## La2ScAlO6 [R-3]
PBEsol results
volume of the conventional unit cell (hexagonal axes): 357.3 Å³
number of formula units Z: 3
volume per atom: 11.91 Å³

## tetragonal CaAgCoAs₂ [#119]
SevenNet-l3i5 (machine-learned potential) results
remark: not the ground state
volume of the conventional unit cell (10 atoms): 191.3 Å³
volume per atom: 19.13 Å³

## orthorhombic BaCoSi₂ [#59]
PBEsol results
volume of the conventional unit cell (Z = 2): 157.1 Å³
volume per atom: 19.64 Å³

## InGaSeTe [R3m]
rev-vdW-DF2 results
volume of the conventional unit cell (hexagonal axes): 371.6 Å³
number of formula units Z: 3
volume per atom: 30.97 Å³